Computed values

Within DFT (r2SCAN), recoil-free γ-ray resonance absorption by iridium-193 in hexagonal IrCo3 (P-6m2) is found to have an Ir IS vs. Ir metal of 0.89 mm/s.

Within DFT (r2SCAN), recoil-free γ-ray resonance absorption by iridium-193 in tetragonal IrRhVMg (P4mm) is found to have an Ir IS vs. Ir metal of 0.89 mm/s.

Recoil-free γ-ray resonance absorption by iridium-193 in trigonal Ir2YO6 (P-31m) was studied in DFT (r2SCAN), where its Ir IS vs. Ir metal equals -0.56 mm/s.

The 193Ir Mössbauer spectrum of La3Mg3Ir2Pt (P-62m) was studied in DFT (r2SCAN), where its Ir IS vs. Ir metal equals 2.35 mm/s.

Recoil-free γ-ray resonance absorption by iridium-193 in monoclinic IrRhLa3 (C2/m) was studied in DFT (r2SCAN), where its Ir IS vs. Ir metal equals 3.37 mm/s.

Within DFT (r2SCAN), recoil-free γ-ray resonance absorption by iridium-193 in rhombohedral IrBiS2 (R-3m) is found to have an Ir IS vs. Ir metal of -0.45 mm/s.

Within DFT (r2SCAN), the 193Ir Mössbauer spectrum of La2IrZnC (P4/mmm) is found to have an Ir IS vs. Ir metal of 1.56 mm/s.

Recoil-free γ-ray resonance absorption by iridium-193 in tetragonal AuIrSc2 (P4/mmm) was studied in DFT (r2SCAN), where its Ir IS vs. Ir metal equals 1.39 mm/s.

Recoil-free γ-ray resonance absorption by iridium-193 in cubic ZnIrFeTa (F-43m) was studied in DFT (r2SCAN), where its Ir IS vs. Ir metal equals 1.08 mm/s.

Recoil-free γ-ray resonance absorption by iridium-193 in orthorhombic Ir2Ho3Ge3 (Cmcm) was studied in DFT (r2SCAN), where its Ir IS vs. Ir metal equals 0.54 mm/s.

Within DFT (r2SCAN), recoil-free γ-ray resonance absorption by iridium-193 in orthorhombic IrCoHf (Imma) is found to have an Ir IS vs. Ir metal of 1.32 mm/s.

Within r²SCAN+rVV10, recoil-free γ-ray resonance absorption by iridium-193 in rhombohedral IrLa2Br (R-3m) is found to have an Ir IS vs. Ir metal of 3.75 mm/s.